Crystal, Symmetry, Case, Functional, Remark, Result
rhombohedral Ba3W2O9, R-3c, Pm incorporated on the Ba sublattice, r2SCAN with HSE06 band edges, -, emission width at 300 K (hole capture at charge 0) 0.67 eV
tetragonal SiS2, -, Al incorporated on the Si sublattice, r2SCAN with HSE06 band edges, further charges may be stable, emission width at 300 K (electron capture at charge 0) 0.41 eV